{"compound": "Sc5Bi4Te", "space_group": "No. 87", "method": "the bands' velocities (r²SCAN, with PBEsol's spin-orbit correction)", "plasma frequency ωp (r²SCAN, with any spin-orbit correction) [eV]": 2.94}
{"compound": "Y3Sb2Te", "space_group": "No. 164", "method": "the bands' velocities (r²SCAN, with PBEsol's spin-orbit correction)", "plasma frequency ωp (r²SCAN, with any spin-orbit correction) [eV]": 3.69}